Compound  Space group  Case  Method  Result
BaGa2As2  P2_1/c, No. 14  V(As) defect, 4e site (0.29, 0.11, 0.97)  r²SCAN+rVV10 with HSE06 band edges  ZPL for capture of a valence-band hole (initial charge state -3) 1.38 eV; relaxation energy E_rel (hole capture, initial charge -3) 0.30 eV; average vibrational quantum for hole capture by a center of charge -3 14 meV; HR factor S, lower limit (h⁺ capture, charge state -3) 21.4; classical activation barrier to radiationless hole capture at a centre of charge -3 0.96 eV; luminescence band maximum for radiative capture of a hole by the defect with charge -3 1.07 eV
ordered Mg0.2Zn0.8S  P3m1, No. 156  Zn(S) defect, 1b site (1/3, 2/3, 0.82)  r²SCAN with HSE06 band edges  zero-phonon line for electron capture in charge state +2 1.77 eV; Franck–Condon shift for electron capture at charge +2 0.76 eV; mean phonon energy E_ph for capture of an electron by the +2 charge state 25 meV; lower limit of the Huang-Rhys parameter for electron capture at q = +2 30.1; classical barrier for nonradiative electron capture in the +2 charge state 0.33 eV; free-to-bound emission peak (radiative electron capture, initial q = +2) 1.00 eV
BaAu2O4  I4_1/a, No. 88  N(O) defect  r²SCAN with HSE06 band edges  ZPL for capture of a valence-band hole (initial charge state -1) 2.44 eV; relaxation energy E_rel (hole capture, initial charge -1) 0.28 eV; average vibrational quantum for hole capture by a center of charge -1 49 meV; HR factor S, lower limit (h⁺ capture, charge state -1) 5.7; classical activation barrier to radiationless hole capture at a centre of charge -1 4.15 eV; luminescence band maximum for radiative capture of a hole by the defect with charge -1 2.16 eV